According to lab measurements, URu2Si2 (low-temperature value, below 17.5 K transition) has a Sommerfeld coefficient of 70 mJ/(mol K²).
In the laboratory, LaNi5 (polycrystal, Haucke compound) shows a Sommerfeld coefficient of 36.48 mJ/(mol K²).